DFT results

Within r2SCAN, TlIn2GaTe4 (space group I222) is found to have a unit cell volume (16 atoms) of 521.4 Å³.
Within PBEsol, Ba4N2HCl (space group No. 166) is found to have a cell volume V (hexagonal axes, 24 atoms) of 596.1 Å³ and a volume per atom of 24.84 Å³.